Calculated properties

SevenNet-0 (machine-learned potential) predicts that Zn$_3$Ga$_3$Si$_2$TaO$_{14}$ (P321) has a volume of the unit cell of 265.7 Å³ and a number of atoms in the cell of 23.
r²SCAN+rVV10 gives CsHfReN4 (P63) a volume of the conventional unit cell of 296.1 Å³, a number of atoms in the cell of 14 and a volume per atom of 21.15 Å³.
r²SCAN+SOC predicts that CuTi$_4$Al$_5$ (P4/mmm) has a volume of the conventional unit cell (Z = 1) of 154.3 Å³.
r2SCAN meta-GGA predicts that Sr$_2$Zn$_2$SiN$_4$ (P$\bar{1}$) has a unit cell volume (Z = 2) of 290.2 Å³.
BLYP gives Rb2HgSiSe4 (I-42m) a volume of the conventional unit cell of 531.8 Å³ and a number of formula units Z of 2.
r²SCAN+rVV10 gives KTh$_2$SbTe$_3$ (Cc) a unit-cell volume (28 atoms) of 887.9 Å³ and a volume per atom of 31.71 Å³.
PET-MAD-S 1.6 (machine-learned potential) gives Zr$_2$Mo$_3$N$_5$ (P$\bar{6}$m2) a cell volume of 109.7 Å³ and a number of atoms in the cell of 10.
DFT (PBEsol) gives AlP$_3$N$_4$ (P$\bar{4}$3m) a volume of the unit cell (8 atoms) of 89.95 Å³ and a volume per atom of 11.24 Å³.
DFT (PBEsol) gives Sc$_2$Au$_4$Cu$_2$B (I4/mmm) a cell volume V (Z = 2) of 281.4 Å³.
DFT (PBEsol) predicts that ordered Cs$_{0.75}$Li$_{0.25}$F (Pm$\bar{3}$m) has a volume of the conventional unit cell of 191.9 Å³, a number of atoms in the cell of 8 and a volume per atom of 23.99 Å³.
r2SCAN meta-GGA predicts that CaEu$_4$Br$_4$F$_6$ (P$\bar{3}$m1) has a unit cell volume (Z = 1) of 350.9 Å³.
r2SCAN meta-GGA gives NaTaS$_6$ (Cc) a conventional cell volume (32 atoms) of 691.2 Å³ and a volume per atom of 21.60 Å³.
r²SCAN+rVV10 predicts that ZrWGeS$_6$ (P3m1) has a volume of the conventional unit cell (Z = 1) of 179.8 Å³.
r2SCAN meta-GGA gives LiSr$_2$ReO$_6$ (I4/m) a volume of the unit cell (20 atoms) of 243.4 Å³.
DFT (PBEsol) predicts that Ti4CN3 (P4/mmm) has a volume of the conventional unit cell (Z = 1) of 75.47 Å³ and a volume per atom of 9.433 Å³.
DFT (PBE) gives ordered Ba$_{0.5}$Sr$_{0.5}$TiO$_3$ (R3m) a volume of the unit cell (hexagonal axes) of 386.8 Å³, a number of atoms in the cell of 30 and a volume per atom of 12.89 Å³.
r2SCAN meta-GGA gives ditantalum boride (I4/mcm) a unit-cell volume of 163.0 Å³ and a number of formula units Z of 4.
HISS gives wurtzite zinc sulfide (P6$_3$mc) a conventional cell volume (Z = 2) of 78.40 Å³.
PET-OMat-S (machine-learned potential) gives Fe$_4$Co (Fmmm) a cell volume V (20 atoms) of 229.0 Å³.
DFT (PBEsol) predicts that HfVS$_4$ (R$\bar{3}$m) has a volume of the unit cell (hexagonal axes, Z = 3) of 315.5 Å³.
DFT (PBE) gives WOs3 (Pnma) a volume of the conventional unit cell (16 atoms) of 236.0 Å³.
r²SCAN+U gives lanthanum ferrite (R$\bar{3}$) a conventional cell volume (hexagonal axes, Z = 6) of 403.2 Å³.
r2SCAN meta-GGA gives TaW$_3$ (Fm$\bar{3}$m) a unit cell volume of 261.0 Å³, a number of formula units Z of 4 and a volume per atom of 16.31 Å³.
r2SCAN meta-GGA gives potassium tetraperoxoniobate (I$\bar{4}$2m) a cell volume V of 359.8 Å³ and a number of formula units Z of 2.